First-principles data

| Crystal | Space group | Case | Theory | Remark | NH3 dissociation barrier relative to the adsorbed molecule at the r2SCAN level [eV] | NH3 dissociation TS energy (r2SCAN) [eV] |
|---|---|---|---|---|---|---|
| yttrium indium sulfide Y2InS | P63/mmc, hexagonal | (10-10) slab | DFT (r2SCAN) | on (10−10), N next to Y, H to In and Y | 0.87 | -0.092 |